Computed values

Crystal  Space group  Functional  Pressure coefficient of the band gap dE_g/dP [meV/GPa]  Calculated dE_g/d ln V [eV]  Calculated direct-gap volume deformation potential a$_{V}$ [eV]  Bulk modulus under hydrostatic loading [GPa]
C$_{4}$H$_{17}$B$_{11}$  P2$_{1}$/m, #11  r2SCAN+rVV10  -125  1.27  1.27  10.2